Computed values

PET-OMAD-S (machine-learned potential) predicts that Ag3In3SnSb in Pmm2 has a conventional cell volume (8 atoms) of 182.2 Å³ and a volume per atom of 22.77 Å³.